| formula | space group | functional | remark | result |
|---|---|---|---|---|
| TiCr2AlC2 | P63/mmc | HSE06 | doubtful | unit cell volume (12 atoms) 138.1 Å³; volume per atom 11.51 Å³ |
| monoclinic Y2(CN2)3 | C2/m | PBE | - | unit cell volume (22 atoms) 285.8 Å³ |
| cubic CoAl2 | Fm-3m | r²SCAN | - | unit cell volume 176.4 Å³; number of formula units Z 4 |
| NiFe | C2/m | PBEsol | - | unit cell volume 86.38 Å³; number of atoms in the cell 8 |
| rhombohedral LiMnF3 | R3 | r²SCAN | - | unit cell volume (hexagonal axes) 1348 Å³; number of atoms in the cell 120 |
| rock salt SiC | - | PBEsol | - | unit cell volume 65.72 Å³; number of formula units Z 4 |
| La3CuSn2 | Pnma | r²SCAN | - | unit cell volume (Z = 4) 729.1 Å³; volume per atom 30.38 Å³ |
| rhombohedral Zn2SSe | R3m | LDA | - | unit cell volume (hexagonal axes) 242.8 Å³; number of formula units Z 3 |